First-principles data

La2Cu2As3O (space group P21/m) by r²SCAN => elastic tensor component C11 140 GPa, elastic tensor component C12 39.6 GPa, elastic tensor component C13 75.4 GPa, elastic tensor component C22 147 GPa, elastic tensor component C23 76.3 GPa, elastic tensor component C33 87.3 GPa